First-principles data

compound & space group & system & method & remark & result \\
\hline
Sc$_6$Ru$_5$Ge & Immm, No. 71 & - & PBEsol & - & average DOS within approximately ±0.4 eV of the Fermi level 0.453 states/eV per atom; shear modulus (VRH average) 66.18 GPa; aggregate Young's modulus Y (VRH) 172.6 GPa; Poisson's ratio (Hill) 0.304; polycrystalline P-wave velocity 5.695 km s⁻¹; transverse acoustic velocity v$_T$ in polycrystalline form 3.020 km s⁻¹ \\
GeAs2O7 & P-1 & - & r2SCAN & - & ⟨V$_{Bader}$⟩(Ge) 5.8 Å^3; ⟨V$_{Bader}$⟩(As) 7.6 Å^3; ⟨V$_{Bader}$⟩(O) 14.8 Å^3 \\
ScHfZr$_2$ & P4/mmm, No. 123 & Y replacing Hf, site fraction 1/8 & r2SCAN & - & average DOS within approximately ±0.4 eV of the Fermi level 1.339 states/eV per atom \\
Y$_2$ZrIr$_3$ & P6$_3$/mmc, No. 194 & - & r2SCAN+SOC & doubtful: it includes the strain energy of another functional's geometry & E$_f$ -0.93 eV/atom \\
Ca$_2$MnPd$_7$P$_3$(1 0 0) & I-4m2, No. 119 & - & r2SCAN & - & specific surface energy 1.29 J/m2 \\
TiZn2 on AlSb(001) & - & - & r2SCAN with HSE06 band edges & this method failed its lab check & barrier height Φ$_{Bn}$ 0.86 eV; barrier height Φ$_{Bp}$ 0.71 eV \\
Sr3MgSn3 & C2/m & - & r2SCAN & metallic, and in good metals electrons carry most of the heat & bulk/shear modulus ratio 1.39; speed of longitudinal sound waves 3.93 km s⁻¹; shear-wave speed c$_s$ 2.38 km s⁻¹; average sound velocity 2.63 km s⁻¹; Debye temperature 245 K; amorphous limit of the lattice thermal conductivity 0.47 W/mK \\
AgZn$_2$InTe$_4$ & I-4, No. 82 & - & HSE06 & - & theoretical band gap E$_g$ 1.29 eV \\
La3CoBi & I4/mcm & - & HSEsol & - & average DOS within approximately ±0.4 eV of the Fermi level 0.483 states/eV per atom \\
IrInGe & P4/nmm & - & r2SCAN & - & modulus of rigidity 24.6 GPa; elastic modulus 69.7 GPa; Poisson's ratio 0.41; ρ 11 g/cc; bulk modulus 136 GPa; universal elastic anisotropy index 0.10 \\
NiGe3S8F48 & C2/m & - & r2SCAN+rVV10 & - & cell volume per atom 13.7 Å³ per atom \\
CoFe3Cr2(PO4)6 & R3 & - & r2SCAN+U & - & shortest P–O bond length 1.51 Å; shortest Co–O bond length 1.89 Å; shortest Fe–O bond length 1.90 Å; shortest Cr–O bond length 2.03 Å \\